Within r²SCAN+rVV10, LiInSi2O6 (C2/c) is found to have a density ρ of 4.08 g cm⁻³ and a cohesive energy (E_coh) of 5.80 eV atom⁻¹.